Computed values

| Crystal | Space group | Functional | Optical reflectance for 589 nm light [%] | Refractive index n (λ = 589 nm) | Absorption index k at 589 nm | Refractive index n (λ = 193 nm) | Absorption index k at 193 nm |
|---|---|---|---|---|---|---|---|
| Sc2Pd4Zn3 | C2/m | PBEsol | 53.86 | 2.588 | 3.092 | 1.274 | 2.160 |